Simulation summary

Crystal; Space group; Case; Method; Remark; Result
antifluorite Mg2C; -; holes in the valence band; r2SCAN + spin-orbit coupling; The undoped crystal's own electrons and holes change the coefficient by 10 μV/K or more up to 10¹⁸ per cm³ at 900 K, and the second set's often at heavier doping and lower temperature too. Those values hang on the gap, and on giving electrons and holes the same relaxation time. r2SCAN usually makes a gap too narrow. HSE06 gives these bands a gap of 1.39 eV; "maximum PF/τ at 300 K 41 ×10¹⁰ W/(m K² s); maximum PF/τ at 600 K 93 ×10¹⁰ W/(m K² s); maximum PF/τ at 900 K 140 ×10¹⁰ W/(m K² s)"
SnGeTe2; R-3m; conduction-band electrons; HSE06 + spin-orbit coupling; -; "maximum PF/τ at 300 K 63 ×10¹⁰ W/(m K² s); maximum PF/τ at 600 K 220 ×10¹⁰ W/(m K² s); maximum PF/τ at 900 K 410 ×10¹⁰ W/(m K² s)"
Zr2Ca3O7; Cmcm; conduction-band electrons; HSE06 + spin-orbit coupling; -; max. power factor/τ (Seebeck magnitude ≥ 100 μV/K, T = 600 K) 14 ×10¹⁰ W/(m K² s)
orthorhombic inverse perovskite Ca3GeO; Pnma; holes in the valence band; r2SCAN + spin-orbit coupling; The undoped crystal's own electrons and holes change the coefficient by 10 μV/K or more up to 10¹⁸ per cm³ at 600 K and up to 10¹⁹ at 900 K, and the second set's often at heavier doping and lower temperature too. Those values hang on the gap, and on giving electrons and holes the same relaxation time. r2SCAN usually makes a gap too narrow. HSE06 gives these bands a gap of 0.65 eV; "maximum PF/τ at 600 K 19 ×10¹⁰ W/(m K² s); maximum PF/τ at 900 K 37 ×10¹⁰ W/(m K² s)"